Calculated properties

compound, space group, functional, result
antifluorite potassium oxide, Fm-3m, GGA-PBE, cell volume V 269.0 Å³; number of formula units Z 4
monoclinic Rh4IrCu, C2/m, r²SCAN, cell volume V 162.5 Å³; number of formula units Z 2
tetragonal Hf3NbN4, I4/mmm, HSE, cell volume V (Z = 2) 181.0 Å³
tetragonal ordered Hf0.5Zr1.5Au3In3, I-42m, PET-OMat-S (machine-learned potential), cell volume V (32 atoms) 654.9 Å³
tetragonal LaPtGe, I4_1md, GGA-PBE, cell volume V 280.0 Å³; number of atoms in the cell 12; volume per atom 23.34 Å³
BiNi2TiO6, P31c, r2SCAN+U+rVV10, cell volume V (40 atoms) 450.4 Å³; volume per atom 11.26 Å³
hexagonal WN (tungsten mononitride), P6_3/mmc, GGA-PBE, cell volume V 40.41 Å³; number of atoms in the cell 4
P-gold(I) bromide, -, PBE+D3(BJ), cell volume V 217.7 Å³; number of formula units Z 4; volume per atom 27.22 Å³
hexagonal HgZn2S3, P6_3mc, LDA, cell volume V 246.5 Å³; number of atoms in the cell 12
tetragonal La2CdSiO6, P4/mmm, GGA-PBEsol, cell volume V 125.1 Å³; number of atoms in the cell 10
triclinic SiO2 (silica), P1, PET-MAD-S 1.6 (machine-learned potential), cell volume V 204.4 Å³; number of atoms in the cell 12
cubic AgCd, Fd-3m, LDA, cell volume V (Z = 8) 277.6 Å³